First-principles data

- PtCdAg3 (Cm): PBEsol unit cell volume (10 atoms) 166.8 Å³
- monoclinic Sn3GeSi2N8 (Pm): PBE unit cell volume 193.5 Å³, number of formula units Z 1
- rhombohedral W2C (R-3m): PBEsol unit cell volume (hexagonal axes, 9 atoms) 110.0 Å³, volume per atom 12.22 Å³
- tetragonal PdCa2H4 (I4/mmm): LAK unit cell volume (14 atoms) 181.6 Å³, volume per atom 12.97 Å³
- cubic Co7Zr4Ge6 (Im-3m): SevenNet-0 (machine-learned potential) unit cell volume 492.6 Å³, number of formula units Z 2
- rhombohedral GaIn3BAs5 (R3m): PET-OMat-S (machine-learned potential) unit cell volume (hexagonal axes) 758.7 Å³, number of atoms in the cell 30
- hexagonal MgTeO3 (P6322): r2SCAN+rVV10 unit cell volume (20 atoms) 292.8 Å³
- tetragonal GeScInTe4 (I-4m2): MACE-MPA-0 (machine-learned potential) unit cell volume (Z = 2) 430.8 Å³
- triclinic Li2SeO4·H2O (P1): r2SCAN unit cell volume (Z = 1) 110.7 Å³, volume per atom 11.07 Å³
- monoclinic AlInSSe (Pm): rVV10 unit cell volume (8 atoms) 211.5 Å³
- orthorhombic VNaCl3 (Cmcm): r2SCAN+U unit cell volume 501.6 Å³, number of formula units Z 4
- HfCoGe2 (P4/nmm): PET-OMat-S (machine-learned potential) unit cell volume (Z = 2) 127.2 Å³
- hexagonal Sn6Mn6Hf (P6/mmm): PBEsol unit cell volume (13 atoms) 215.6 Å³
- Ta4Pt4AlIn3 (P-43m): r2SCAN unit cell volume 235.6 Å³, number of formula units Z 1
- tetragonal Ga5CuY (P4/mmm): SevenNet-l3i5 (machine-learned potential) unit cell volume (7 atoms) 127.6 Å³, volume per atom 18.24 Å³
- tetragonal SnTiSr2O6 (P4/mmm): rigid-ion Morse (force field) unit cell volume (Z = 1) 127.8 Å³
- monoclinic GaIn3N4 (Pm): PBEsol unit cell volume 115.0 Å³, number of formula units Z 1
- rhombohedral Si2Te3 (R-3m): vdW-DF-cx unit cell volume (hexagonal axes, Z = 3) 383.0 Å³
- trigonal InAuTl2Cl6 (P-3m1): PBE unit cell volume (Z = 1) 314.3 Å³
- B2 MgAg (Pm-3m): r2SCAN, at 300 K with vibrations unit cell volume (Z = 1) 36.80 Å³
- FeB-type ThSi: HSE06 unit cell volume (Z = 4) 193.2 Å³, volume per atom 24.15 Å³
- triclinic Li6Sb2Se3S3 (P1): PET-OMat-S (machine-learned potential) unit cell volume 309.9 Å³, number of formula units Z 1
- orthorhombic Al2BaSi2 (Pnma): PET-OMAD-S (machine-learned potential) unit cell volume (20 atoms) 456.4 Å³
- orthorhombic Ca3Si4 (Immm): r2SCAN unit cell volume 312.3 Å³, number of atoms in the cell 14
- Ca4Ni4Si3Ge (R3): r2SCAN unit cell volume (hexagonal axes) 689.5 Å³, number of formula units Z 3
- trigonal Ge5As2Te8 (P-3m1): r2SCAN+rVV10 unit cell volume 402.6 Å³, number of formula units Z 1
- NaSrB2S4 (I4/mcm): r2SCAN unit cell volume (32 atoms) 660.8 Å³
- trigonal Ga2Al2N3As (P3m1): SCAN+rVV10 (remark: doubtful: the cell isn't fully relaxed) unit cell volume (Z = 1) 106.8 Å³
- hexagonal Au3Ni (P63/mmc): EAM (force field) unit cell volume 124.9 Å³, number of atoms in the cell 8
- cubic RhScLiP (F-43m): MS2 unit cell volume (16 atoms) 222.0 Å³
- inverse spinel Fe2NiO4 (Imma): B3LYP unit cell volume 296.5 Å³, number of atoms in the cell 28
- monoclinic ZnY2GeO6 (Cc): r2SCAN unit cell volume (Z = 16) 1966 Å³